DFT results

* HgZnO2 (space group R3m): LDA unit cell volume (hexagonal axes) 164.7 Å³, number of formula units Z 3
* Ta₂AuZn (space group P4/mmm): PET-OMat-S (machine-learned potential) unit cell volume (4 atoms) 67.29 Å³, volume per atom 16.82 Å³
* YAlN₂ (space group R3̄m): LDA unit cell volume (hexagonal axes) 132.1 Å³, number of formula units Z 3
* ordered ZnS₀.₈Te₀.₂ (space group I4̄): Stillinger-Weber (force field) unit cell volume 432.4 Å³, number of atoms in the cell 20, volume per atom 21.62 Å³